Simulation summary

Compound; Space group; Method; Result
CoNi2Au3Sn6; C2/m; MACE-MPA-0 (machine-learned potential); "volume of the unit cell 484.5 Å³; number of atoms in the cell 24; volume per atom 20.19 Å³"
NbMoGe4; C2/m; r2SCAN+SOC; "volume of the unit cell 187.7 Å³; number of formula units Z 2; volume per atom 15.64 Å³"